Computed values

La4Pd2O (I4/mmm, #139) by r2SCAN -> main component Vzz of the EFG tensor at O 3.14 ×10²¹ V/m², oxygen electric field gradient (EFG) asymmetry parameter 0.00, size of the O NMR quadrupolar coupling CQ 1.94 MHz, max. NQR freq. (O) 0.583 MHz
Hf6Co5Pt (Cmmm, #65) by r²SCAN + SOC -> magnetocrystalline anisotropy constant 0.48 MJ/m³, magneto-crystalline anisotropy energy E_MCA 0.12 meV per magnetic atom, μ₀H_a 3.3 T, κ (magnetic hardness) 2.13, theoretical limit of the magnetic energy product (BH)_max 27 kJ/m³, spin-only saturation magnetization μ₀M_s 0.37 T
NaYb(CO3)F2 (Pnma, #62) by r2SCAN -> computed smallest valence-to-conduction band separation at the same k-point 1.01 eV, computed fundamental gap including spin–orbit effects 0.81 eV
MgV2Ga4 (I4/mmm, #139) by r2SCAN -> modulus of elasticity in shear 61.4 GPa, Young's modulus of elasticity 153 GPa, negative ratio of transverse to axial strain 0.24, crystallographic density Dx 6.06 g/cc, modulus of hydrostatic compression 99.6 GPa, A^U 1.0